Simulation summary

Task: estimate the r2SCAN result for Fe17Gd2C3 (space group R-3m).
Answer: magnetic moment per formula unit 27.70 μB

Task: estimate the PBE result for Fe4TbLu (space group F-43m) (remark: another spin order may be lower).
Answer: magnetic moment 0.65 μB/formula unit

Task: estimate the r2SCAN result for Sn2Ga4Zn5Mg4O18F2 (space group I-4).
Answer: net moment per formula unit 0.00 μB

Q: What does r2SCAN give for CuFrF3 (space group C2/c) (remark: the magnetic order is undecided)?
A: The net magnetic moment is 1.0 μB per formula unit.

Task: estimate the r2SCAN result for Ti8O13 (space group R-3).
Answer: total magnetic moment per formula unit 0.00 Bohr magnetons

Task: estimate the r2SCAN+rVV10 result for potassium tricyanomethanide (KC4N3) (space group R3m).
Answer: net moment 0.00 μB/formula unit

Q: What does r2SCAN give for calcium phosphide (Ca3P2) (space group C2/m)?
A: The magnetic moment per formula unit is 0.00 μB.

Q: What does r2SCAN+rVV10 give for GdK2F5 (space group Cmcm)?
A: The magnetic moment is 0.00 μB per formula unit.